[AMSET without the carriers' screening of phonons (r²SCAN's bands fitted to HSE06's, with spin-orbit coupling)] BiInO3 (space group Pna21): ratio of POP to total scattering rate for electrons in the pristine crystal at T = 900 K = 93 %, AMSET peak σS² along the most favourable axis divided by σS² along the least favourable axis at equal n-type doping and 900 K = 1.9, (S²σ)_max along the best-performing axis (n-type, T = 900 K, AMSET) = 2.7 μW/(cm K²), AMSET n-type conductivity at 900 K for n = 10¹⁹ cm⁻³ = 1 S/cm, μe (n = 10¹⁹ cm⁻³, 900 K, AMSET) = 1 cm2/V·s